DFT results

Q: What does HSE06 hybrid DFT give for BaHI [P4/nmm]?
A: The unit cell volume is 175.4 Å³ and the number of atoms in the cell is 6.